{"formula": "Sn2HfSe6", "sg": "R-3, rhombohedral", "case": "+2% (0001) biaxial strain, out-of-plane dimension fixed", "xc": "HSE06+D3", "computed bandgap energy [eV]": 0.85}
{"formula": "HfMgP2", "sg": "R-3m, rhombohedral", "xc": "DFT-r2SCAN", "remark": "metallic, and in good metals electrons carry most of the heat", "B/G": 1.63, "longitudinal speed of sound [km/s]": 5.44, "transverse sound velocity [km/s]": 3.16, "vm [km/s]": 3.51, "characteristic Debye temperature Θ [K]": 393, "minimum lattice thermal conductivity κ_min [W/mK]": 0.93}
{"formula": "W5V2Si8", "sg": "Cmme, orthorhombic", "case": "NM calculation", "xc": "DFT-r2SCAN", "V/N [Å³/atom]": 13.9}
{"formula": "Cu2Al2TeSe3", "sg": "C2", "case": "Se vacancy, site 4c at 0.25 0.26 0.75", "xc": "r2SCAN with HSE06 band edges", "remark": "further charges may be stable", "300 K emission peak width (FWHM) for capture of a VBM hole by the -1 charge state [eV]": 0.24}
{"formula": "CaTe2F10", "sg": "C2/c", "case": "electrons", "xc": "HSE06 + spin-orbit coupling", "Seebeck coefficient S at room temperature and doping concentration 1e+18 cm⁻³ [uV/K]": -621, "Seebeck coefficient S at room temperature and doping concentration 1e+19 cm⁻³ [uV/K]": -424, "Seebeck coefficient S at room temperature and doping concentration 1e+20 cm⁻³ [uV/K]": -232, "Seebeck coefficient S at room temperature and doping concentration 1e+21 cm⁻³ [uV/K]": -75}
{"formula": "ZrIrPdIn", "sg": "F-43m", "xc": "DFT-r2SCAN", "modulus of rigidity [GPa]": 35.6, "Young's modulus [GPa]": 100, "Poisson's ratio σ": 0.41, "D_calc [g/cm3]": 12, "K [GPa]": 179, "universal anisotropy index A^U": 6.7}
{"formula": "stannite copper cadmium germanium selenide", "case": "Cd antisite on the Cu site, optimal growth conditions for forming the defect", "xc": "r2SCAN with HSE06 band edges", "remark": "further charges may be stable", "ΔEf(q = +1) with the Fermi energy at the VBM [eV]": -0.11, "ΔEf(q = 0) with the Fermi energy at the VBM [eV]": 0.73}
{"formula": "Ti2ZnSn", "sg": "I4/mmm", "xc": "DFT-r2SCAN", "magnitude of CQ(Zn) [MHz]": 19.3, "highest Zn NQR frequency [MHz]": 5.80, "EFG Vzz (Sn) [×10²¹ V/m²]": -12.7, "asymmetry parameter η of the Sn EFG tensor": 0.00}
{"formula": "C20H17GeN", "sg": "P-1, triclinic", "xc": "r2SCAN+rVV10", "N 2p orbital occupancy per atom": 3.5, "DOS-weighted average of E − E_VBM over occupied N 2p states [eV]": -2.50, "H 1s orbital occupancy per atom": 0.7, "DOS-weighted average of E − E_VBM over occupied H 1s states [eV]": -5.00, "Ge 4s orbital occupancy per atom": 1.0, "DOS-weighted average of E − E_VBM over occupied Ge 4s states [eV]": -8.48}
{"formula": "La2RhGa3", "sg": "Cm", "xc": "DFT-r2SCAN", "modulus of rigidity [GPa]": 23.4, "Young's modulus [GPa]": 63.3, "Poisson's ratio σ": 0.35, "D_calc [g/cm3]": 7.27, "K [GPa]": 69.6, "universal anisotropy index A^U": 1.7}
{"formula": "Sn4IrLi", "sg": "I4/mcm, tetragonal", "case": "holes in the valence band", "xc": "r2SCAN + spin-orbit coupling", "remark": "The undoped crystal's own electrons and holes change the coefficient by 10 μV/K or more up to 10²¹ per cm³ at 300 K, up to 10²¹ at 600 K and up to 10²¹ at 900 K, and the second set's often at heavier doping and lower temperature too. Those values, of which some even have their sign reversed, hang on the overlap, and on giving electrons and holes the same relaxation time. HSE06 gives these bands no gap", "Seebeck coefficient S at T = 600 K and doping concentration 1e+18 cm⁻³ [uV/K]": -18, "Seebeck coefficient S at T = 600 K and doping concentration 1e+19 cm⁻³ [uV/K]": -18, "Seebeck coefficient S at T = 600 K and doping concentration 1e+20 cm⁻³ [uV/K]": -13, "Seebeck coefficient S at T = 600 K and doping concentration 1e+21 cm⁻³ [uV/K]": 27}
{"formula": "Co6Zr2B", "sg": "Fm-3m, cubic", "xc": "DFT-r2SCAN", "11 component of the elastic stiffness tensor in Voigt notation [GPa]": 303, "12 component of the elastic stiffness tensor in Voigt notation [GPa]": 163, "44 component of the elastic stiffness tensor in Voigt notation [GPa]": 108}